Calculated properties

When the In 3d XPS peak of In2TeS2 (I4_1md) (reference: indium, in space group 139) is calculated with r2SCAN, the binding energy relative to the valence band maximum is 444.03 eV, the ΔBE is 0.13 eV, the initial-state component of the XPS chemical shift is -0.84 eV and the final-state screening contribution to the chemical shift is 0.96 eV.

When the Al 2p3/2 XPS peak of ordered Sc0.5Al0.5N (Pmc2_1) is calculated with HSE06, the binding energy relative to the valence band maximum is 70.95 eV.